First-principles data

A neutral La-on-Cu antisite in La4CuZn (space group P4/mmm) (24-atom cell) was studied in SG4, where its density of states within about 0.4 eV of the Fermi level equals 1.220 states/eV per atom.
HfCr₂Al₅ (space group #12) was studied in r2SCAN+rVV10, where its density of states within about 0.4 eV of the Fermi level equals 0.585 states/eV per atom.